DFT results

Crystal & Symmetry & Functional & Result \\
\hline
Y$_2$VCu$_3$ & #166 & HSE12s & conventional cell volume (hexagonal axes, Z = 3) 342.1 Å³; volume per atom 19.00 Å³ \\
PdPt$_2$Al & #123 & EAM (force field) & volume of the unit cell 59.71 Å³; number of atoms in the cell 4; volume per atom 14.93 Å³ \\
TiPt$_9$Cu$_2$ & #123 & r2SCAN & unit cell volume (12 atoms) 176.1 Å³ \\
Ni$_2$VSe$_3$ & #11 & r2SCAN+rVV10 & unit cell volume (12 atoms) 219.0 Å³ \\
Zr$_3$Sc$_3$Ru$_2$Pt$_4$ & #139 & r2SCAN & conventional cell volume 425.8 Å³; number of atoms in the cell 24; volume per atom 17.74 Å³ \\
Ce$_2$Mn$_3$Cu$_9$P$_7$ & #174 & r2SCAN & volume of the conventional unit cell 306.8 Å³; number of formula units Z 1 \\
hafnium disilicide & #180 & r2SCAN+SOC & cell volume 143.7 Å³; number of atoms in the cell 9; volume per atom 15.97 Å³ \\
CsRb$_2$KH$_4$ & #123 & MS1 & unit-cell volume (8 atoms) 228.6 Å³ \\
Ga$_2$AlAs$_3$ & #156 & PET-MAD-S 1.6 (machine-learned potential) & volume of the unit cell 274.5 Å³; number of formula units Z 2 \\
CaC2 & P3121 & r2SCAN & cell volume 144.5 Å³; number of atoms in the cell 9 \\
MgZn3O4 & Pmm2 & PET-OMat-S (machine-learned potential) & cell volume V (8 atoms) 98.81 Å³ \\
TlGa$_3$Te$_4$S$_4$ & #1 & N12 & volume of the conventional unit cell 322.0 Å³; number of atoms in the cell 12 \\
CdGe$_4$Se$_5$ & #139 & HSE12s & volume of the conventional unit cell (20 atoms) 446.1 Å³ \\
NaBiWTeO$_8$ & #82 & r2SCAN & volume of the conventional unit cell (24 atoms) 320.6 Å³ \\
Cd$_3$Zn$_2$STe$_4$ & #44 & r2SCAN & unit cell volume 608.5 Å³; number of formula units Z 2 \\
Be$_2$CdS$_2$Se & #36 & r2SCAN & volume of the unit cell (24 atoms) 438.2 Å³ \\